anisotropic Eliashberg theory in r2SCAN gives ordered YMg1.5Zn1.5 in R3m, No. 160 an anisotropic Eliashberg Tc with the r2SCAN functional (incl. SOC correction, if any) of 0.0 K.
DFT-r2SCAN gives Ir3Si2 in P-3m1, No. 164 (remark: metallic, and in good metals electrons carry most of the heat) an electronic thermal conductivity from the Wiedemann–Franz law at 300 K of 190 W/mK, a K/G of 2.33, a longitudinal sound velocity vL of 5.28 km/s, a shear-wave speed cs of 2.76 km/s, a Debye-averaged speed of sound of 3.09 km/s, a Debye characteristic temperature of 380 K and a minimal lattice thermal conductivity (k_min) of 1.0 W/mK.
DFT-r2SCAN predicts that TaNi2Rh in Amm2, No. 38 has a NN Ni–Ni separation of 2.56 angstrom, a closest Ni–Rh contact distance of 2.56 angstrom, a closest Ta–Ni contact distance of 2.58 angstrom and a closest Ta–Rh contact distance of 2.61 angstrom.
PBEsol + SOC predicts that WGe2 in I4/mmm, No. 139 has an a-axis resistivity at 300 K of 46 micro-ohm cm and a c-axis resistivity at 300 K of 24 micro-ohm cm.
DFT (LDA) gives Ga5As4Sb in R-3m (remark: doubtful) an average DOS within approximately ±0.2 eV of the Fermi level of 0.515 states/eV per atom.
DFT-r2SCAN gives ZrNb2C2 in Immm, No. 71 an ε″ (interband, 3 eV) of 13 and an ε″ (interband, 5 eV) of 12.
DFT-r2SCAN predicts that Sc4C2PS in P-6m2, No. 187 has an ε″ (interband, 3 eV) of 7.1 and an ε″ (interband, 5 eV) of 8.0.
GLLB-SC gives wurtzite BeS (+1.5% biaxial strain in the (11-20) plane) a theoretical smallest valence-to-conduction band gap at the same k-point of 7.037 eV.
DFT-HSE06 gives K3Cu2RhF9 in P-3m1, No. 164 a largest absolute integrated magnetization in any Cu atomic sphere of 0.56 Bohr magnetons and a largest absolute integrated magnetization in any Rh atomic sphere of 0.23 Bohr magnetons.
DFT-r2SCAN predicts that Hf3Zn3N in Fd-3m, No. 227 has a CIELAB lightness of 76, a CIE a* of 0.00, a CIE b* of 6 and a chroma C* of 6.
DFT-HSE06 predicts that GaAl5N3As3 in P3m1, No. 156 (on the lattice of GaAl5N3P3) has an average DOS within approximately ±0.4 eV of the Fermi level of 0.045 states/eV per atom.
DFT-r2SCAN predicts that the IrInO4(110) surface in I41md, No. 109 (4.6 Å film) has a surface ionization energy of 6.6 eV.
DFT-r2SCAN predicts that La2RuAuN in P4/mmm has a CIELAB lightness of 81, a CIE a* of -2, a CIE b* of 10 and a chroma C* of 10.
r2SCAN+rVV10 shifted to the HSE06 gap gives CsRb2Au3Sb2 in R-3m, No. 166 a theoretical absorption onset energy minus bandgap of 0.19 eV, an absorption threshold for vertical transitions at α = 10 μm⁻¹ of 2.24 eV, an α_direct at λ = 589 nm of 5.4 per μm and an ideal solar cell efficiency for a 0.5 μm thick absorber with direct absorption only of 24.2 %.
DFT-r2SCAN gives Y6PdSi2 in P-62m, No. 189 a Pd atomic magnetic moment μ(Pd) of 0.07 Bohr magnetons and a Si atomic magnetic moment μ(Si) of -0.06 Bohr magnetons.
r2SCAN+rVV10 with HSE06 band edges gives F on Te's site in LaGaTe2 in P21/m (site 2e at 0.7 0.25 0.42, in the growth that favours it most) (remark: further charges may be stable) a defect formation enthalpy with the Fermi energy at midgap of 1.85 eV.